(H3O)CF3SO3 (space group #14)
functional: r2SCAN+rVV10
mean electron effective mass: 1.20 m_e

In3Al3As5Sb (space group #8)
functional: r2SCAN meta-GGA
mean electron effective mass: 0.07 m_e

SiPtO4 (space group #109)
functional: DFT (PBEsol)
mean electron effective mass: 0.53 m_e

Bi2ZnCrO6 (space group #8)
functional: r2SCAN+U
mean electron effective mass: 7.40 m_e

Zn2GaAl3O8 (space group #166)
functional: DFT-LDA
mean electron effective mass: 0.32 m_e

Bi2Se2S (space group R-3m)
functional: HSE06 with spin–orbit coupling
mean electron effective mass: 0.10 m_e

GaAlTe2 (space group P-6m2)
functional: vdW-DF2
mean electron effective mass: 0.08 m_e

CdZn5S6 (space group #146), +3% strain applied along the [11-20] axis
functional: r2SCAN meta-GGA
mean electron effective mass: 0.19 m_e

InAl5P2As4 (space group P3m1), at 0.5 GPa
functional: MS1
mean electron effective mass: 0.35 m_e

KLi2MnBr6 (space group #2)
functional: r2SCAN+U+rVV10
mean electron effective mass: 27.00 m_e

GeHBr3 (space group P63)
functional: rVV10
mean electron effective mass: 0.69 m_e

NaSr3TaO6 (space group R-3c)
functional: r2SCAN meta-GGA
mean electron effective mass: 1.20 m_e

C32H36AsClNO4Rh (space group P1)
functional: r2SCAN+rVV10
mean electron effective mass: 13.00 m_e

La3Cr4AmO12 (space group #6)
functional: r2SCAN+U
mean electron effective mass: 14.00 m_e

Fr2AgCmF6 (space group Fm-3m)
functional: r2SCAN meta-GGA
mean electron effective mass: 0.41 m_e

BiAsSe3 (space group R3m)
functional: TASK
mean electron effective mass: 0.27 m_e

BaAg2SeS (space group #108)
functional: r2SCAN+rVV10
mean electron effective mass: 0.21 m_e

willemite-II Si3N4 (space group I-43d)
functional: r2SCAN meta-GGA
mean electron effective mass: 0.60 m_e
experiment: Si3N4 (amorphous): electron mass 0.5 m_e (film, approximate value)

Lu2ScAlO6 (space group #12), [010] axis strained by +3%, remaining dimensions unchanged
functional: DFT (PBEsol)
mean electron effective mass: 0.52 m_e

Cu3Al7O12 (space group #162)
functional: r2SCAN, without spin-orbit coupling, over all directions
mean electron effective mass: 1.26 m_e

ScAmO3 (space group #62)
functional: r2SCAN meta-GGA
mean electron effective mass: 7.20 m_e

ZrSn2F8 (space group #12)
functional: r2SCAN+rVV10
mean electron effective mass: 6.80 m_e

C7H12N12O4S (space group #2)
functional: r2SCAN+rVV10
mean electron effective mass: 10.00 m_e

CsBe4As3 (space group #123), +3% strain applied along the [001] axis
functional: HSE06 hybrid DFT
mean electron effective mass: 0.36 m_e

C13H12Cl2N2OZn (space group P-1), at 2 GPa
functional: r2SCAN+rVV10
mean electron effective mass: 4.78 m_e

Si2H7NS (space group #9), -0.75% biaxial strain parallel to (001)
functional: SCAN
remark: doubtful: the cells may differ in a second way, such as a distortion that only some of them made, so their differences needn't come from the stated change
mean electron effective mass: 0.81 m_e

Sc2Se3 (space group #2)
functional: r2SCAN meta-GGA
mean electron effective mass: 0.99 m_e

InVSe2 (space group #8)
functional: r2SCAN+rVV10
mean electron effective mass: 1.20 m_e

YHI2 (space group P63/mmc)
functional: r2SCAN+D3(BJ)
mean electron effective mass: 0.77 m_e

Si3CO8 (space group #5)
functional: DFT (PBEsol)
mean electron effective mass: 0.60 m_e

Rn (space group #225)
functional: HSE06+D3
mean electron effective mass: 0.37 m_e

Pb8Zn(BO3)6 (space group #148)
functional: r2SCAN meta-GGA
mean electron effective mass: 2.20 m_e